First-principles data

## Hg4SSe2Te [P3m1]
PBEsol results
unit cell volume (8 atoms): 234.5 Å³

## Zr3Si3Sb8 [P-6]
PET-OMAD-S (machine-learned potential) results
unit cell volume (14 atoms): 326.7 Å³
volume per atom: 23.34 Å³

## potassium silver antimonide (K2AgSb) [Cmcm]
r2SCAN results
unit cell volume (Z = 4): 548.0 Å³

## Na3Ba7Pt2 [Cmmm]
r2SCAN results
unit cell volume: 1220 Å³
number of atoms in the cell: 24
volume per atom: 50.83 Å³

## In24CrAs7Te24 [Cm]
r²SCAN+rVV10 results
unit cell volume: 3709 Å³
number of atoms in the cell: 112

## calcium tin lead telluride (Ca2SnPb3Te6) [C2]
PBEsol results
remark: doubtful: it relaxed to a cell whose proportions differ from the given one's by over 8%
unit cell volume: 780.6 Å³
number of formula units Z: 2

## lithium rhodium germanide (Li4RhGe) [Immm]
r2SCAN results
unit cell volume: 163.9 Å³
number of atoms in the cell: 12

## lutetium scandium selenide (Lu3Sc5Se) [P-62m]
PBE results
unit cell volume (9 atoms): 223.3 Å³

## B2NAs [P-3m1]
GFN1-xTB (tight binding) results
unit cell volume: 40.44 Å³
number of formula units Z: 1
volume per atom: 10.11 Å³

## BaAgO2 [Cmcm]
PET-OMAD-S (machine-learned potential) results
unit cell volume: 284.0 Å³
number of formula units Z: 4

## Ir2Rh intermetallic [Immm]
PBEsol results
unit cell volume (6 atoms): 83.09 Å³

## cubic antiperovskite Ca3PbO
r2SCAN results
unit cell volume (Z = 1): 113.8 Å³
volume per atom: 22.76 Å³

## strontium nickel silicide (Sr2Ni2Si3) [Cmcm]
PBE results
unit cell volume (Z = 4): 534.0 Å³

## titanium platinum telluride (Ti6PtTe2) [P-62m]
r2SCAN results
unit cell volume (9 atoms): 162.6 Å³
volume per atom: 18.07 Å³

## Zn4S2SeTe [P3m1]
r2SCAN results
unit cell volume (8 atoms): 179.9 Å³

## Li4RuPdGa2 intermetallic [P-4m2]
r2SCAN results
unit cell volume (Z = 1): 107.9 Å³
volume per atom: 13.49 Å³

## lead tin oxide (PbSnO4) [Cmmm]
HSE06 results
unit cell volume: 154.9 Å³
number of formula units Z: 2

## Ga5N2PAs2 [Imm2]
PET-MAD-S 1.6 (machine-learned potential) results
unit cell volume: 342.1 Å³
number of atoms in the cell: 20

## scandium hafnium arsenide (Sc2HfAs3) [I4/mmm]
PET-OMat-S (machine-learned potential) results
unit cell volume (12 atoms): 243.8 Å³

## bcc Ru
AM05 results
unit cell volume: 27.31 Å³
number of atoms in the cell: 2
volume per atom: 13.65 Å³

## AgLi2PSe4 [I-42m]
WC results
unit cell volume: 365.2 Å³
number of atoms in the cell: 16

## magnesium palladium fluoride (MgPdF6) [R-3]
r²SCAN+rVV10 results
unit cell volume (hexagonal axes): 278.4 Å³
number of atoms in the cell: 24
volume per atom: 11.60 Å³

## SrLiZn [P4/nmm]
r2SCAN results
unit cell volume (6 atoms): 165.4 Å³
volume per atom: 27.56 Å³

## CaCu5-type SrCu5
optB86b-vdW results
unit cell volume: 94.86 Å³
number of atoms in the cell: 6

## lithium lutetium oxide (LiLuO2) [Pnma]
r2SCAN results
unit cell volume: 186.6 Å³
number of atoms in the cell: 16
volume per atom: 11.66 Å³

## Ac6CrSi2S14 [P1]
r²SCAN+rVV10 results
unit cell volume: 575.0 Å³
number of formula units Z: 1

## Cu2ZnSiS2Se2 [Fmm2]
PET-MAD-S 1.6 (machine-learned potential) results
unit cell volume: 622.9 Å³
number of formula units Z: 4

## Hf4CN3 [Pm-3m]
PET-OMat-S (machine-learned potential) results
unit cell volume (Z = 1): 95.05 Å³

## Cu4CdZnGe2O8 [P2/c]
HSEsol results
unit cell volume: 365.1 Å³
number of formula units Z: 2
volume per atom: 11.41 Å³

## rock-salt KCl [Fm-3m]
PBEsol results
unit cell volume: 243.8 Å³
number of atoms in the cell: 8
volume per atom: 30.47 Å³

## sodium strontium lanthanum bromide (NaSrLaBr6) [P3]
PBEsol results
unit cell volume: 253.7 Å³
number of atoms in the cell: 9

## Sr2YScPt4Zn2 [C222]
AM05 results
unit cell volume: 430.3 Å³
number of formula units Z: 2